α-sodium manganese dioxide, 600 K by r2SCAN+U => median free path (heat carriers) 6.4 nm, median speed (heat carriers) 3.9 km/s, median lifetime (heat carriers) 1.6 ps
rhombohedral Cu3CoNiTa in R3m by PBEsol => volume 12 Å³/atom